{"compound": "BaAg2SnSe2S2", "space_group": "C2, No. 5", "method": "r2SCAN+rVV10 shifted to the HSE06 gap", "calculated absorption edge offset above E_g [eV]": 1.27, "direct absorption onset at α = 10 μm⁻¹ [eV]": 2.89, "α at 589 nm (direct transitions only) [per μm]": 0.42, "ideal solar cell efficiency η (thickness L = 0.5 μm, direct absorption) [%]": 8.5}
{"compound": "Ag2BO2F", "space_group": "Cmcm, No. 63", "method": "r2SCAN shifted to the HSE06 gap", "calculated absorption edge offset above E_g [eV]": 0.63, "direct absorption onset at α = 10 μm⁻¹ [eV]": 5.13, "α at 589 nm (direct transitions only) [per μm]": 0.00, "ideal solar cell efficiency η (thickness L = 0.5 μm, direct absorption) [%]": 2.7}
{"compound": "Tl2Cu2Hf3Se8", "space_group": "C2/m, No. 12", "method": "r2SCAN+rVV10 shifted to the HSE06 gap", "calculated absorption edge offset above E_g [eV]": 0.14, "direct absorption onset at α = 10 μm⁻¹ [eV]": 2.44, "α at 589 nm (direct transitions only) [per μm]": 6.4, "ideal solar cell efficiency η (thickness L = 0.5 μm, direct absorption) [%]": 27.1}
{"compound": "AgPuO(PO4)", "space_group": "C2/c, No. 15", "method": "r2SCAN shifted to the HSE06 gap", "calculated absorption edge offset above E_g [eV]": 0.43, "direct absorption onset at α = 10 μm⁻¹ [eV]": 3.22, "α at 589 nm (direct transitions only) [per μm]": 0.00, "ideal solar cell efficiency η (thickness L = 0.5 μm, direct absorption) [%]": 3.1}
{"compound": "Cs2WSCl5", "space_group": "I4mm, No. 107", "method": "r2SCAN+U+rVV10 shifted to the HSE06 gap", "calculated absorption edge offset above E_g [eV]": 0.52, "direct absorption onset at α = 10 μm⁻¹ [eV]": 2.99, "α at 589 nm (direct transitions only) [per μm]": 0.00, "ideal solar cell efficiency η (thickness L = 0.5 μm, direct absorption) [%]": 9.6}
{"compound": "LaGeSe3", "space_group": "P2_1/c, No. 14", "method": "r2SCAN+rVV10 shifted to the HSE06 gap", "calculated absorption edge offset above E_g [eV]": 0.33, "direct absorption onset at α = 10 μm⁻¹ [eV]": 2.97, "α at 589 nm (direct transitions only) [per μm]": 0.00, "ideal solar cell efficiency η (thickness L = 0.5 μm, direct absorption) [%]": 9.3}
{"compound": "SnW(PO4)2", "space_group": "C2/m, No. 12", "method": "r2SCAN+U shifted to the HSE06 gap", "calculated absorption edge offset above E_g [eV]": 1.43, "direct absorption onset at α = 10 μm⁻¹ [eV]": 3.82, "α at 589 nm (direct transitions only) [per μm]": 0.12, "ideal solar cell efficiency η (thickness L = 0.5 μm, direct absorption) [%]": 3.7}
{"compound": "Na3LaNp2Te6", "space_group": "C2/m, No. 12", "method": "r2SCAN+rVV10 shifted to the HSE06 gap", "calculated absorption edge offset above E_g [eV]": 0.62, "direct absorption onset at α = 10 μm⁻¹ [eV]": 2.19, "α at 589 nm (direct transitions only) [per μm]": 6.6, "ideal solar cell efficiency η (thickness L = 0.5 μm, direct absorption) [%]": 15.0}
{"compound": "Na2Tl2OsO6", "space_group": "C2/m", "method": "r2SCAN shifted to the HSE06 gap + SOC", "calculated absorption edge offset above E_g [eV]": 0.14, "direct absorption onset at α = 10 μm⁻¹ [eV]": 0.79, "ideal solar cell efficiency η (thickness L = 0.5 μm, direct absorption) [%]": 2.4}
{"compound": "MgAsS2Br", "space_group": "C2/m, No. 12", "method": "r2SCAN+rVV10 shifted to the HSE06 gap", "calculated absorption edge offset above E_g [eV]": 0.03, "direct absorption onset at α = 10 μm⁻¹ [eV]": 2.98, "α at 589 nm (direct transitions only) [per μm]": 0.00, "ideal solar cell efficiency η (thickness L = 0.5 μm, direct absorption) [%]": 18.3}
{"compound": "Ba3TiAs4", "space_group": "Pnma, No. 62", "method": "r2SCAN+rVV10 shifted to the HSE06 gap", "calculated absorption edge offset above E_g [eV]": 0.12, "direct absorption onset at α = 10 μm⁻¹ [eV]": 1.66, "α at 589 nm (direct transitions only) [per μm]": 24, "ideal solar cell efficiency η (thickness L = 0.5 μm, direct absorption) [%]": 29.1}
{"compound": "FePTe", "space_group": "P2_1/c, No. 14", "method": "r2SCAN shifted to the HSE06 gap", "calculated absorption edge offset above E_g [eV]": 0.20, "direct absorption onset at α = 10 μm⁻¹ [eV]": 2.04, "α at 589 nm (direct transitions only) [per μm]": 18, "ideal solar cell efficiency η (thickness L = 0.5 μm, direct absorption) [%]": 21.9}